Computed values

crystal & symmetry & system & theory & result \\
\hline
infinite-layer LaNiO$_2$ & - & +2.4% uniaxial strain along [001], other dimensions held & GGA-PBEsol & DOS near E$_F$ (about ±0.2 eV) 0.318 states/eV per atom; mean Fermi velocity ⟨v$_F$⟩ 4.862 10⁵ m/s; spin polarisation near the Fermi level -10.48 %; maximum local spin moment 0.140 μ_B \\
orthorhombic Ni-Cu-Ag compound NiCuAg & #74 & at 4.5 GPa & r²SCAN+rVV10+SOC & DOS near E$_F$ (about ±0.2 eV) 0.684 states/eV per atom \\
monoclinic copper silver oxide (CuAg$_2$O) & #12 & - & r²SCAN & DOS near E$_F$ (about ±0.2 eV) 0.241 states/eV per atom \\
tetragonal Sc-Ru-Ir compound Sc$_3$Ru$_2$Ir & #123 & on the lattice of Sc3Ru2Ni & r²SCAN+rVV10 & DOS near E$_F$ (about ±0.2 eV) 0.497 states/eV per atom \\